Computed values

Q: What does PW91 give for WZ gallium arsenide?
A: The unit cell volume (Z = 2) is 95.61 Å³ and the volume per atom is 23.90 Å³.

Q: What does PBEsol give for w-boron nitride?
A: The conventional cell volume is 23.54 Å³, the number of formula units Z is 2 and the volume per atom is 5.885 Å³.

Q: What does r2SCAN+rVV10 give for tetragonal AgGa5S8 (space group P-42m)?
A: The volume of the conventional unit cell (Z = 1) is 298.8 Å³.

Q: What does vdW-DF3-opt2 give for cubic Al8P7As (space group F-43m)?
A: The unit-cell volume is 1348 Å³ and the number of formula units Z is 4.

Q: What does r2SCANh give for tetragonal CuSbN2 (space group I-42d)?
A: The unit cell volume is 211.9 Å³ and the number of atoms in the cell is 16.

Q: What does PET-OMat-S (machine-learned potential) give for Ti5V (space group Amm2)?
A: The volume of the unit cell (Z = 2) is 200.1 Å³ and the volume per atom is 16.68 Å³.

Task: estimate the r2SCAN result for monoclinic Tc2ZnSi3 (space group C2).
Answer: unit cell volume (Z = 2) 155.4 Å³ and volume per atom 12.95 Å³

Q: What does r2SCAN give for orthorhombic TaIr (space group Pnma)?
A: The cell volume is 129.8 Å³ and the number of formula units Z is 4.